Mn₃CdN (space group #221), double counting: fixed, kelvin: 600 / r²SCAN+DMFT at 600 K with a fixed double counting, paramagnetic / paramagnet's gap by DMFT 0.0 eV / largest instantaneous local moment along one axis by DMFT 3.29 μB
MoMn₃B₄ (space group #25) / r²SCAN, with independent particles / film's extinction coefficient k at 365 nm 2.27 / film's refractive index n at 365 nm 2.85
ordered Sc₀.₂₅In₀.₅Al₀.₂₅N (space group #160) / DFT (PBEsol) / bulk modulus 204 GPa
Hg0.5Cd0.3125Mg0.1875Te/Cd0.5625Mg0.4375S0.125Te0.875 on Cd0.8125Mg0.1875Te(001) / HSE06 + SOC / electron barrier from the first layer into the second 0.638 eV / hole barrier from the first layer into the second 0.389 eV / theoretical first layer's gap 0.715 eV / theoretical second layer's gap 1.742 eV